DFT results

trigonal nickel diselenide (NiSe₂) (space group P3̄m1) | HSE06+D3(BJ) | volume of the unit cell (3 atoms) 50.34 Å³
monoclinic ScLaY₂Si₄O₁₄ (space group C2) | MACE-MPA-0 (machine-learned potential) | volume of the unit cell 588.1 Å³ | number of atoms in the cell 44
triclinic ZnCsBAs₂O₈ (space group P1̄) | MACE-MPA-0 (machine-learned potential) | volume of the unit cell 429.8 Å³ | number of atoms in the cell 26 | volume per atom 16.53 Å³
triclinic Mo₄Nb (space group P1̄) | r2SCAN+SOC | volume of the unit cell 80.28 Å³ | number of formula units Z 1
orthorhombic ZnIrNb₂ (space group Pmmm) | r²SCAN | volume of the unit cell 63.20 Å³ | number of atoms in the cell 4
orthorhombic ZrCrCuS₄ (space group Imma) | r²SCAN | volume of the unit cell 527.8 Å³ | number of atoms in the cell 28
TaP (space group P63/mmc) | PET-OMAD-S (machine-learned potential) | volume of the unit cell (Z = 2) 75.42 Å³
orthorhombic Al₂₅Cu₆Co₂₁Ge₂ (space group Cmmm) | r²SCAN | volume of the unit cell 1268 Å³ | number of formula units Z 2
rhombohedral PdNiCa₂O₆ (space group R3) | HSE06 | volume of the unit cell (hexagonal axes) 354.0 Å³ | number of formula units Z 3
tetragonal Cu₂MgO₄ (space group I4₁/a) | SevenNet-l3i5 (machine-learned potential) | volume of the unit cell 280.4 Å³ | number of formula units Z 4
tetragonal InScN₂ (space group P4̄m2) | PBE0 | volume of the unit cell 59.78 Å³ | number of formula units Z 1
orthorhombic zirconium cobalt hydride (ZrCoH₃) (space group Cmcm) | PBEsol | volume of the unit cell (Z = 4) 152.6 Å³ | volume per atom 7.628 Å³
orthorhombic V₄KO₁₀ (space group Cmcm) | revPBE (remark: it relaxed far from the starting structure) | volume of the unit cell 1040 Å³ | number of atoms in the cell 60 | volume per atom 17.34 Å³
Ba3IrO6 (space group C2/m) | r²SCAN | volume of the unit cell (20 atoms) 336.4 Å³
rhombohedral TaBGe₂ (space group R3m) | PET-OMat-S (machine-learned potential) | volume of the unit cell (hexagonal axes) 186.4 Å³ | number of atoms in the cell 12 | volume per atom 15.53 Å³
trigonal GaNH₂ (space group P3m1) | SevenNet-0+D3(BJ) (machine-learned potential) | volume of the unit cell (Z = 1) 41.36 Å³
orthorhombic Sr₃KBr₇ (space group Cmcm) | r2SCAN+rVV10 | volume of the unit cell (Z = 4) 1591 Å³
cubic silicon monoselenide (SiSe) (space group Fm3̄m) | BEEF-vdW | volume of the unit cell 166.4 Å³ | number of formula units Z 4
tetragonal CuMn₂Hf (space group P4/mmm) | PET-OMat-S (machine-learned potential) | volume of the unit cell (4 atoms) 57.89 Å³
Ba2Zn2O2SeTe (space group P3m1) | SevenNet-l3i5 (machine-learned potential) | volume of the unit cell 201.5 Å³ | number of formula units Z 1
monoclinic MoTa₄S₁₀ (space group Cm) | r2SCAN+rVV10 | volume of the unit cell 577.5 Å³ | number of formula units Z 2
PtCuAl (space group F-43m) | EAM (force field) | volume of the unit cell 184.0 Å³ | number of formula units Z 4
orthorhombic ZrSF₂ (space group Pmma) | r²SCAN | volume of the unit cell 140.2 Å³ | number of atoms in the cell 8 | volume per atom 17.53 Å³
trigonal Mn₂SCl₂ (space group P3̄m1) | r2SCAN+rVV10 | volume of the unit cell (5 atoms) 101.4 Å³
orthorhombic Bi₂Li (space group Cmcm) | PBEsol | volume of the unit cell (Z = 4) 320.6 Å³
tetragonal Ir₂TiCaGe (space group I4̄m2) | optPBE-vdW | volume of the unit cell (Z = 2) 189.6 Å³
orthorhombic ZrS₅ (space group Cmcm) | rev-vdW-DF2 | volume of the unit cell (Z = 4) 531.3 Å³
orthorhombic Cd₃Se₂Te (space group Cmc2₁) | PBEsol | volume of the unit cell (24 atoms) 720.4 Å³
rhombohedral cadmium hafnate (CdHfO₃) (space group R3c) | MACE-MPA-0 (machine-learned potential) | volume of the unit cell (hexagonal axes, 30 atoms) 390.9 Å³ | volume per atom 13.03 Å³
ZnSc8Hf6N15 (space group R3m) | r²SCAN | volume of the unit cell (hexagonal axes) 1036 Å³ | number of atoms in the cell 90 | volume per atom 11.51 Å³
BeZnTeS (space group Cm) | PBEsol | volume of the unit cell 329.1 Å³ | number of atoms in the cell 16
orthorhombic Al₄Ni₂Ca (space group Pnma) | r²SCAN | volume of the unit cell 443.2 Å³ | number of formula units Z 4 | volume per atom 15.83 Å³